## PtAu [R-3m]
HSE03 results
computed bandgap energy: 0.0 eV
measured: Au0.5Pt0.5 (alloy): band gap 0 eV (metallic, no gap)